Calculated properties

Formula; Symmetry; Theory; Remark; Formation energy from the elements [eV per atom]; lab value
orthorhombic Ba₂MnS₃; Pnma; r²SCAN+rVV10; -; -2.05; -
Sr2PtAu2; C2/m; r²SCAN; -; -0.81; -
MnTi(BO3)2; R-3; r²SCAN+U; -; -2.76; -
Ti3Co20B6; Fm-3m; r²SCAN; -; -0.27; -
trigonal Sn₂MoSe₂Te₄; P3m1; rev-vdW-DF2; -; -0.13; -
tetragonal uranium trioxide; P4/mbm; HSE; -; -3.28; UO3 (phase not stated): formation enthalpy = -294 kcal/mol (298 K)
monoclinic MgSe₂; C2/m; SevenNet-0 (machine-learned potential); -; -0.75; -
tetragonal ordered Mg₀.₂₅Cd₀.₇₅Te; I4̄2m; DFT-LDA; -; -0.48; -
monoclinic Y₃AuAl₃; C2/m; r²SCAN; -; -0.64; -
orthorhombic Sr₅Al₂F₁₆; Ccce; r²SCAN; -; -4.13; -
CsHPO3F; P-1; r²SCAN; -; -2.29; -
orthorhombic Zr₂MoGe₂Si₄; C222; GGA-PBEsol; -; -0.56; -
monoclinic Cd₅HgS₄Se₂; C2; BEEF-vdW; -; -0.48; -
Sc2CuSn; P4/mmm; r²SCAN; -; -0.44; -
sudovikovite (platinum diselenide); -; DFT-LDA; doubtful: it relaxed to a cell whose proportions differ from the given one's by over 8%; -0.42; -
triclinic C₁₀H₉ClN₂O₆; P1̄; r²SCAN+rVV10; -; -0.23; -
monoclinic Ge₂Mo₂O₇; C2/m; r²SCAN+U; -; -1.87; -
Sc4SnO2Se; P-6m2; GGA-PBEsol; -; -2.05; -
Cd2NiC10N4O8H14Cl4; P-1; BEEF-vdW; -; -0.61; -
monoclinic C₂₀H₈S₂; P2₁/c; SevenNet-0+D3(BJ) (machine-learned potential); -; 0.00; -
monoclinic Ag₂S₂O₅; Cm; r²SCAN+rVV10; -; -0.93; -
tetragonal Sc₂Mg₃Ru; P4/mmm; r²SCAN; -; -0.29; -
rhombohedral Ca₂Ni₃Ge; R3̄m; r²SCAN; -; -0.31; -
rhombohedral YbBiBr₆; R3; r²SCAN+rVV10; -; -1.34; -
orthorhombic YbZn₂; Imma; r²SCAN; -; -0.39; -
BiHgInS4; Imma; r²SCAN+rVV10; -; -0.48; -
tetragonal ScFeCoSi₂; I4̄m2; r²SCAN; -; -0.59; -
orthorhombic LaYPtGa; Amm2; r²SCAN; -; -0.95; -
tetragonal Y₂CuZn; P4/mmm; r²SCAN; -; -0.29; -
monoclinic Ag₅Cu₃HP₄O₁₆; C2/c; r²SCAN; -; -1.46; -
YNiGe3; Cmmm; GGA-PBE; -; -0.58; -
TiIrRhAl6; P4mm; MS-PBEl; -; -0.46; -